First-principles data

Substitutional vanadium on the beryllium site in B3 beryllium selenide (growth conditions giving the lowest defect formation energy) was studied in r2SCAN with HSE06 band edges, where its defect formation energy E^f for a mid-gap Fermi level equals 1.87 eV.
Selenium on the tellurium site (Se_Te) in W3Te2Se4 (P-6m2, hexagonal) (growth conditions giving the lowest defect formation energy) was studied in r2SCAN+rVV10 with HSE06 band edges (remark: Its formation energy is below zero at every Fermi level, so either the crystal takes up this defect in bulk, or a competing phase that would limit it isn't listed), where its defect formation energy E^f for a mid-gap Fermi level equals -0.24 eV.
Within r2SCAN with HSE06 band edges, a germanium vacancy (V_Ge) in Mg2Ge3O8 (C2/m, monoclinic) (Wyckoff position 2a at (0, 0, 0), chemical potentials most favourable to the defect) is found to have a defect formation energy E^f for a mid-gap Fermi level of 6.08 eV.
Within r2SCAN with HSE06 band edges, substitutional oxygen on the arsenic site (O_As) in CuAl3As2Se2 (P-4m2, tetragonal) (growth conditions giving the lowest defect formation energy) is found to have a defect formation energy E^f for a mid-gap Fermi level of 3.15 eV.
Within r2SCAN with HSE06 band edges, an interstitial hydrogen atom (H_i) in chalcopyrite magnesium germanium phosphide (growth conditions giving the lowest defect formation energy) is found to have a defect formation energy E^f for a mid-gap Fermi level of 1.50 eV.
Al on Zn's site in SrZn2As2 (P-3m1) (in the growth that favours it most) was studied in r2SCAN with HSE06 band edges, where its defect formation energy E^f for a mid-gap Fermi level equals 0.23 eV.
Within r2SCAN with HSE06 band edges, a zinc vacancy (V_Zn) in stannite-type silver zinc tin sulfide (growth conditions giving the lowest defect formation energy) (remark: further charges may be stable) is found to have a defect formation energy E^f for a mid-gap Fermi level of 1.19 eV.
A fluorine vacancy (V_F) in barium hexafluoroarsenate (P1, triclinic) (Wyckoff position 1a at (0.89, 0.35, 0.21), chemical potentials most favourable to the defect) was studied in r2SCAN+rVV10 with HSE06 band edges, where its defect formation energy E^f for a mid-gap Fermi level equals 1.38 eV.
Selenium on the cadmium site (Se_Cd) in ordered CdTe0.75Se0.25 (R3m, rhombohedral) (Wyckoff position 3a at (0, 0, 0.74), chemical potentials most favourable to the defect) was studied in r2SCAN+rVV10 with HSE06 band edges (remark: further charges may be stable), where its defect formation energy E^f for a mid-gap Fermi level equals 1.90 eV.
Within r2SCAN with HSE06 band edges, interstitial Mg in Mg2CdO3 (P-3m1) (in the growth that favours it most) (remark: further charges may be stable) is found to have a defect formation energy E^f for a mid-gap Fermi level of 5.07 eV.
A beryllium vacancy (V_Be) in Hg2BeTe3 (Cmc21, orthorhombic) (growth conditions giving the lowest defect formation energy) was studied in r2SCAN+rVV10 with HSE06 band edges (remark: further charges may be stable), where its defect formation energy E^f for a mid-gap Fermi level equals 0.22 eV.
A tantalum vacancy (V_Ta) in silver tantalate (R-3c, rhombohedral) (μi fixed by the host's decomposition phases) was studied in r2SCAN with HSE06 band edges, where its defect formation energy E^f for a mid-gap Fermi level equals 2.29 eV.
An oxygen vacancy (V_O) in CH10AlFN2O6P2 (Cmcm, orthorhombic) (Wyck. 16h, x/a = 0.08, y/b = 0.16, z/c = 0.57, μi fixed by equilibrium with the decomposition phases) was studied in r2SCAN+rVV10 with HSE06 band edges (remark: further charges may be stable), where its defect formation energy E^f for a mid-gap Fermi level equals 2.00 eV.
Substitutional lithium on the strontium site (Li_Sr) in strontium gallate (P21/c, monoclinic) (4e site at (0.22, 0.61, 0.23), most favorable growth conditions for the defect) was studied in r2SCAN with HSE06 band edges (remark: further charges may be stable), where its defect formation energy E^f for a mid-gap Fermi level equals 1.46 eV.
F on S's site in MgSc2S4 (Fd-3m) (in the growth that favours it most) was studied in r2SCAN with HSE06 band edges, where its defect formation energy E^f for a mid-gap Fermi level equals 0.60 eV.
Substitutional aluminum on the germanium site (Al_Ge) in Cu2CdGeSeS3 (Cm, monoclinic) (growth conditions giving the lowest defect formation energy) was studied in r2SCAN with HSE06 band edges, where its defect formation energy E^f for a mid-gap Fermi level equals 0.53 eV.
Within r2SCAN+rVV10 with HSE06 band edges, substitutional selenium on the sulfur site (Se_S) in gallium(II) sulfide (R-3m, rhombohedral) (growth conditions giving the lowest defect formation energy) is found to have a defect formation energy E^f for a mid-gap Fermi level of 0.10 eV.
Within r2SCAN with HSE06 band edges, an oxygen interstitial (O_i) in strontium stannate (Imma, orthorhombic) (growth conditions giving the lowest defect formation energy) (remark: further charges may be stable; The perfect crystal gains by a distortion that a defect or a carrier set off in another calculation, so it is probably unstable at 0 K, and these numbers are for the undistorted form) is found to have a defect formation energy E^f for a mid-gap Fermi level of 2.96 eV.
Gallium on the calcium site (Ga_Ca) in calcium gallate (Pna21, orthorhombic) (Wyckoff position 4a at (0.18, 0.49, 0.05), chemical potentials most favourable to the defect) was studied in r2SCAN with HSE06 band edges, where its defect formation energy E^f for a mid-gap Fermi level equals 0.21 eV.
Interstitial H in hexagonal InGaO3 (P63/mmc) (in the growth that favours it most) was studied in r2SCAN with HSE06 band edges, where its defect formation energy E^f for a mid-gap Fermi level equals 0.02 eV.
Within r2SCAN with HSE06 band edges, an oxygen vacancy (V_O) in K2(OH)Br (P21/m, monoclinic) (growth conditions giving the lowest defect formation energy) (remark: further charges may be stable) is found to have a defect formation energy E^f for a mid-gap Fermi level of 0.35 eV.
Substitutional arsenic on the selenium site (As_Se) in Ag3PSe4 (Pmn21, orthorhombic) (Wyckoff site 4b, x = 0.23, y = 0.64, z = 0.5, growth conditions minimizing the defect formation energy) was studied in r2SCAN with HSE06 band edges (remark: further charges may be stable), where its defect formation energy E^f for a mid-gap Fermi level equals 1.41 eV.
F on Se's site in Cs3B6H12Se4Br (P63mc) (site 6c at 0.23 0.77 0.6, in equilibrium with the phases into which the crystal would decompose) was studied in r2SCAN with HSE06 band edges, where its defect formation energy E^f for a mid-gap Fermi level equals 2.16 eV.
F on O's site in C10H14B2CdCl4N2O4 (P-1) (site 2i at 0.2 0.2 0.5, in equilibrium with the phases into which the crystal would decompose) was studied in r2SCAN+rVV10 with HSE06 band edges (remark: further charges may be stable), where its defect formation energy E^f for a mid-gap Fermi level equals 0.73 eV.